Calculated properties

[HSE06] zincblende ZnSe, migration of the Mg interstitial, q = +2 (remark: this method missed its lab check): migration energy Em for 3D transport = 0.81 eV